Calculated properties

GaSnBiTe (space group R3m, rhombohedral); r2SCAN+rVV10; Te 5s PDOS at EF (states/eV/Te atom): 0.002; Te 5p PDOS at EF (states/eV/Te atom): 0.041
CsCuNpSe3 (space group Cmcm); HSE06; theoretical bandgap energy: 1.83 eV
AuZn2Sn (space group Cm, monoclinic); r2SCAN; D(EF): 0.32 per eV per atom
Li12TaBi3O16 (space group R3m, rhombohedral); PBEsol; mixing energy relative to Li3BiO4 and Li3TaO4 in the I-43m structure: 0.333 meV per atom
Mo2S2SeTe (space group Cm, monoclinic); PET-OMAD-S+D3(BJ) (machine-learned potential); average volume per atom: 18.2 Å³ per atom
TiVPtSe6 (space group Cm, monoclinic); rVV10; total magnetic moment per atom: 0.11 μB per atom
BiCuOSe (bismuth copper oxyselenide) (space group P4/nmm, tetragonal), tin substituting for bismuth, growth conditions giving the lowest defect formation energy; r2SCAN with HSE06 band edges; formation energy with the Fermi level at midgap: 1.14 eV
BaMgZn2Ga2 (space group P-3m1, trigonal); HSE06; K0: 47 GPa
CaO2H2(0001)/V2O5(001); r2SCAN+rVV10; work of separation (WoS): 0.259 J/m2; shortest film–substrate distance: 2.36 Å; interface dipole (ID): -2.24 eV
HoInSnCl6 (space group P312, trigonal); r2SCAN+rVV10 (remark: 4f levels left out); ΔE_hull: 59 meV per atom; mass per unit volume: 3.58 g/cc; formation energy with SOC: -1.784 eV/atom
Sr2CrRuO6 (space group C2/m); r2SCAN; average chromium spin moment with its induced spin polarisation included: 2.64 μB; average ruthenium spin moment with its induced spin polarisation included: 2.63 μB
KErMo2O8 (space group Pbcn, orthorhombic); r2SCAN; elastic shear modulus: 18.5 GPa; Young's modulus: 47.5 GPa; negative ratio of transverse to axial strain: 0.29; mass per unit volume: 4.76 g/cc; hydrostatic bulk modulus: 32.8 GPa; universal anisotropy: 1.4